{"formula": "MnAu2Al", "sg": "Fm-3m", "xc": "PBEsol", "volume of the unit cell (16 atoms) [Å³]": 249.2, "volume per atom [Å³]": 15.58}